Computed values

## Bi<sub>2</sub>Te<sub>2</sub>Se/PtSSe bilayer
r2SCAN+rVV10 with HSE06 band edges results
E<sub>c</sub>(top layer) - E<sub>c</sub>(bottom layer): -1.13 eV

## PtSeS/HfSe<sub>2</sub> bilayer
r2SCAN+rVV10 with HSE06 band edges results
E<sub>c</sub>(top layer) - E<sub>c</sub>(bottom layer): 0.168 eV

## ZrSSe/MoTe<sub>2</sub> bilayer
r2SCAN+rVV10 with HSE06 band edges results
remark: unreliable, as it has next to no gap
E<sub>c</sub>(top layer) - E<sub>c</sub>(bottom layer): -1.09 eV

## PdS<sub>2</sub>/WSe<sub>2</sub> bilayer
r2SCAN+rVV10 with HSE06 band edges results
E<sub>c</sub>(top layer) - E<sub>c</sub>(bottom layer): -0.461 eV

## HfNCl/Sb<sub>2</sub>Te<sub>3</sub> bilayer
r2SCAN+rVV10 with HSE06 band edges results
E<sub>c</sub>(top layer) - E<sub>c</sub>(bottom layer): 0.343 eV